* BiSbSeTe2 (C2/m): PET-OMAD-S+D3(BJ) (machine-learned potential) unit cell volume (20 atoms) 578.9 Å³